According to r2SCAN+rVV10, CsYGeS$_4$ (#11) has a mean electron effective mass of 0.91 electron masses.
At the DFT (PBEsol) level, Lu$_2$Zr$_2$S$_7$ (#227) (remark: doubtful: the gap is so narrow that the bands may be inverted) shows a mean electron effective mass of 0.26 electron masses.
At the DFT (r2SCAN) level, Sr$_2$AgIrO$_6$ (#2) shows a mean electron effective mass of 3.10 electron masses.
According to DFT (r2SCAN), NdNpO$_4$ (#166) has a mean electron effective mass of 6.60 electron masses.
According to DFT (r2SCAN), strontium sulfate (#181) has a mean electron effective mass of 0.63 electron masses.
At the DFT (PBEsol) level, Ca$_2$MgSe$_3$ (#9) shows a mean electron effective mass of 0.27 electron masses.
At the r2SCAN+D3(BJ) level, C$_6$H$_{18}$Si$_2$Se (#15) shows a mean electron effective mass of 0.50 electron masses.
At the r2SCAN+rVV10 level, Sr2AgBr5 (C2/c) shows a mean electron effective mass of 0.36 electron masses.